- In7Rh2Nd (P4/mmm): r2SCAN unit cell volume 227.4 Å³, number of atoms in the cell 10
- BiGaPt6 (P4/mmm): r2SCAN unit cell volume 130.2 Å³, number of formula units Z 1, volume per atom 16.28 Å³
- Ni2RhBa2 (R-3m): PBEsol unit cell volume (hexagonal axes) 427.3 Å³, number of atoms in the cell 15
- Fe15Ge13 (R-3m): r2SCAN unit cell volume (hexagonal axes, Z = 3) 1204 Å³
- Sn2PbCaO6 (Amm2): PBE unit cell volume (Z = 2) 273.5 Å³
- graphite (C) (P63/mmc): BEEF-vdW (remark: doubtful: it relaxed to a cell whose proportions differ from the given one's by over 8%) unit cell volume 38.53 Å³, number of atoms in the cell 4
- Ga3NO3 (R-3m): CHGNet 0.3.0 (machine-learned potential) unit cell volume (hexagonal axes) 447.0 Å³, number of atoms in the cell 42
- InBi3Te6 (R3m): r2SCAN+rVV10 unit cell volume (hexagonal axes, 30 atoms) 1021 Å³, volume per atom 34.05 Å³
- GaNi3 (I4/mmm): PET-MAD-S 1.6 (machine-learned potential) unit cell volume (Z = 2) 88.31 Å³
- Pt5Yb (Cm): PBEsol unit cell volume (Z = 2) 202.4 Å³
- MgZn2F6 (P-31m): SevenNet-0 (machine-learned potential) unit cell volume 105.0 Å³, number of formula units Z 1
- Fe3CoK3O8 (P1): HSE06 unit cell volume 255.6 Å³, number of atoms in the cell 15, volume per atom 17.04 Å³